r2SCAN+rVV10 predicts that tetragonal CdCuAgSiTe<sub>4</sub> [I-4] has an n-type DOS effective mass of 0.10 m0, a CB effective density of states at room temperature of 8e+17 cm^-3, a gap to the next-higher conduction band of 0.89 eV, an effective hole mass of 0.50 m0, a density of states effective mass of holes of 1.1 m0 and an effective density of states for holes at room temperature of 3e+19 cm^-3.
r2SCAN+rVV10 gives monoclinic C<sub>8</sub>H<sub>12</sub>Li<sub>2</sub>N<sub>2</sub>O<sub>13</sub> [P2<sub>1</sub>/m] an n-type DOS effective mass of 3.7 m0, a CB effective density of states at room temperature of 1.8e+20 cm^-3, a gap to the next-higher conduction band of 0.10 eV, an effective hole mass of 13 m0, a density of states effective mass of holes of 11 m0 and an effective density of states for holes at room temperature of 8.7e+20 cm^-3.
r²SCAN predicts that trigonal WAl<sub>2</sub>Sr<sub>3</sub>O<sub>9</sub> [P-3m1] has an n-type DOS effective mass of 1.8 m0, a CB effective density of states at room temperature of 6.1e+19 cm^-3, a gap to the next-higher conduction band of 0.07 eV, an effective hole mass of 1.6 m0, a density of states effective mass of holes of 1.9 m0 and an effective density of states for holes at room temperature of 6.6e+19 cm^-3.
r²SCAN predicts that rhombohedral NaAgB<sub>2</sub>F<sub>8</sub> [R-3] has an n-type DOS effective mass of 0.81 m0, a CB effective density of states at room temperature of 1.8e+19 cm^-3, a gap to the next-higher conduction band of 4.23 eV and a ΔE(VB1–VB2) of 0.00 eV.
r²SCAN gives Ca7TiN6 [Ibam] an n-type DOS effective mass of 0.54 m0, a CB effective density of states at room temperature of 1e+19 cm^-3, a gap to the next-higher conduction band of 0.77 eV, an effective hole mass of 2.1 m0, a density of states effective mass of holes of 2.2 m0 and an effective density of states for holes at room temperature of 8.1e+19 cm^-3.
r2SCAN+U gives monoclinic CoYF<sub>6</sub> [C2] an n-type DOS effective mass of 29 m0, a CB effective density of states at room temperature of 4e+21 cm^-3, an energy separation to the next conduction band of the same spin of 0.17 eV, an effective hole mass of 13 m0, a density of states effective mass of holes of 9.7 m0 and an effective density of states for holes at room temperature of 7.6e+20 cm^-3.
r²SCAN predicts that trigonal La<sub>3</sub>LiB<sub>2</sub>O<sub>8</sub> [P-3m1] has an n-type DOS effective mass of 3.4 m0, a CB effective density of states at room temperature of 1.6e+20 cm^-3, a gap to the next-higher conduction band of 0.00 eV, an effective hole mass of 2.9 m0, a density of states effective mass of holes of 5.1 m0 and an effective density of states for holes at room temperature of 2.9e+20 cm^-3.
r2SCAN+rVV10 predicts that triclinic C<sub>30</sub>H<sub>32</sub>N<sub>2</sub>O<sub>2</sub>S<sub>2</sub>Si<sub>2</sub> [P-1] has an n-type DOS effective mass of 7.1 m0, a CB effective density of states at room temperature of 4.7e+20 cm^-3, a gap to the next-higher conduction band of 0.57 eV, an effective hole mass of 8.6 m0, a density of states effective mass of holes of 7.5 m0 and an effective density of states for holes at room temperature of 5.2e+20 cm^-3.
r2SCAN+U gives cubic K<sub>2</sub>Ni<sub>2</sub>S<sub>3</sub>O<sub>12</sub> [P2<sub>1</sub>3] an n-type DOS effective mass of 18 m0, a CB effective density of states at room temperature of 1.8e+21 cm^-3, an energy separation to the next conduction band of the same spin of 0.00 eV, an effective hole mass of 19 m0, a density of states effective mass of holes of 12 m0 and an effective density of states for holes at room temperature of 1e+21 cm^-3.
r2SCAN+rVV10 gives tetragonal SnRaK<sub>2</sub>Te<sub>4</sub> [I-42m] an n-type DOS effective mass of 0.39 m0, a CB effective density of states at room temperature of 6.1e+18 cm^-3, a gap to the next-higher conduction band of 1.70 eV, an effective hole mass of 0.94 m0, a density of states effective mass of holes of 1.2 m0 and an effective density of states for holes at room temperature of 3.1e+19 cm^-3.
r²SCAN predicts that monoclinic Ca<sub>2</sub>NaAtO<sub>6</sub> [P2<sub>1</sub>/c] has an n-type DOS effective mass of 0.91 m0, a CB effective density of states at room temperature of 2.2e+19 cm^-3, a gap to the next-higher conduction band of 0.27 eV, an effective hole mass of 18 m0, a density of states effective mass of holes of 16 m0 and an effective density of states for holes at room temperature of 1.6e+21 cm^-3.
r²SCAN gives monoclinic PaGaSr<sub>2</sub>O<sub>6</sub> [P2<sub>1</sub>/c] an n-type DOS effective mass of 29 m0, a CB effective density of states at room temperature of 4e+21 cm^-3, a gap to the next-higher conduction band of 0.00 eV, an effective hole mass of 1.6 m0, a density of states effective mass of holes of 4.0 m0 and an effective density of states for holes at room temperature of 2e+20 cm^-3.
r2SCAN+rVV10 gives monoclinic BaAs<sub>2</sub>P [C2/m] an n-type DOS effective mass of 0.77 m0, a CB effective density of states at room temperature of 1.7e+19 cm^-3, a gap to the next-higher conduction band of 0.57 eV, an effective hole mass of 0.58 m0, a density of states effective mass of holes of 1.1 m0 and an effective density of states for holes at room temperature of 3e+19 cm^-3.
r2SCAN+rVV10 predicts that triclinic PuLi<sub>2</sub>NaCl<sub>8</sub> [P-1] has an n-type DOS effective mass of 23 m0, a CB effective density of states at room temperature of 2.8e+21 cm^-3, an energy separation to the next conduction band of the same spin of 0.15 eV, a separation between E<sub>c</sub>↑ and E<sub>c</sub>↓ of 0.59 eV, an effective hole mass of 11 m0 and a density of states effective mass of holes of 7.6 m0.
r²SCAN predicts that TiV(PO4)3 [R3c] has an n-type DOS effective mass of 10 m0, a CB effective density of states at room temperature of 8.2e+20 cm^-3, a gap to the next-higher conduction band of 0.00 eV, an effective hole mass of 5.5 m0, a density of states effective mass of holes of 8.2 m0 and an effective density of states for holes at room temperature of 5.9e+20 cm^-3.
r2SCAN+rVV10 predicts that monoclinic AuSe<sub>2</sub>O<sub>5</sub> [C2/c] has an n-type DOS effective mass of 7.5 m0, a CB effective density of states at room temperature of 5.1e+20 cm^-3, an energy separation to the next conduction band of the same spin of 0.00 eV, an effective hole mass of 2.3 m0, a density of states effective mass of holes of 2.3 m0 and an effective density of states for holes at room temperature of 8.5e+19 cm^-3.
r²SCAN predicts that triclinic IrBaO<sub>4</sub> [P-1] has an n-type DOS effective mass of 15 m0, a CB effective density of states at room temperature of 1.4e+21 cm^-3, an energy separation to the next conduction band of the same spin of 0.01 eV, an effective hole mass of 17 m0, a density of states effective mass of holes of 15 m0 and an effective density of states for holes at room temperature of 1.4e+21 cm^-3.
r²SCAN gives cubic ordered Mg<sub>0.75</sub>Zn<sub>0.25</sub>O [Pm-3m] an n-type DOS effective mass of 0.30 m0, a CB effective density of states at room temperature of 4.2e+18 cm^-3, a gap to the next-higher conduction band of 3.91 eV, an effective hole mass of 0.92 m0, a density of states effective mass of holes of 6.5 m0 and an effective density of states for holes at room temperature of 4.2e+20 cm^-3.
r2SCAN+rVV10 predicts that monoclinic Zn<sub>2</sub>CdRb<sub>2</sub>S<sub>4</sub> [C2/m] has an n-type DOS effective mass of 0.26 m0, a CB effective density of states at room temperature of 3.4e+18 cm^-3, a gap to the next-higher conduction band of 0.81 eV, an effective hole mass of 1.0 m0, a density of states effective mass of holes of 4.2 m0 and an effective density of states for holes at room temperature of 2.2e+20 cm^-3.
r2SCAN+U+rVV10 gives rhombohedral MnCsICl<sub>2</sub> [R-3m] an n-type DOS effective mass of 2.3 m0, a CB effective density of states at room temperature of 8.9e+19 cm^-3, an energy separation to the next conduction band of the same spin of 0.02 eV, an effective hole mass of 1.6 m0, a density of states effective mass of holes of 4.4 m0 and an effective density of states for holes at room temperature of 2.3e+20 cm^-3.
r²SCAN gives orthorhombic TbBa<sub>4</sub>SbO<sub>8</sub> [Cmmm] an n-type DOS effective mass of 0.58 m0, a CB effective density of states at room temperature of 1.1e+19 cm^-3, a gap to the next-higher conduction band of 0.71 eV, an effective hole mass of 6.1 m0, a density of states effective mass of holes of 6.4 m0 and an effective density of states for holes at room temperature of 4e+20 cm^-3.
r2SCAN+rVV10 predicts that NpOBr [R-3m] has an n-type DOS effective mass of 3.6 m0, a CB effective density of states at room temperature of 1.7e+20 cm^-3, an energy separation to the next conduction band of the same spin of 0.30 eV, an effective hole mass of 9.9 m0, a density of states effective mass of holes of 9.2 m0 and an effective density of states for holes at room temperature of 7e+20 cm^-3.
r²SCAN gives LiCr5Se8 [Cm] an n-type DOS effective mass of 2.8 m0, a CB effective density of states at room temperature of 1.2e+20 cm^-3, an energy separation to the next conduction band of the same spin of 0.09 eV, a separation between E<sub>c</sub>↑ and E<sub>c</sub>↓ of 0.59 eV, an effective hole mass of 2.9 m0 and a density of states effective mass of holes of 4.4 m0.
r2SCAN+rVV10 gives monoclinic Rb<sub>2</sub>SiOS<sub>2</sub> [C2/m] an n-type DOS effective mass of 0.39 m0, a CB effective density of states at room temperature of 6.2e+18 cm^-3, a gap to the next-higher conduction band of 0.97 eV, an effective hole mass of 7.7 m0, a density of states effective mass of holes of 11 m0 and an effective density of states for holes at room temperature of 9.4e+20 cm^-3.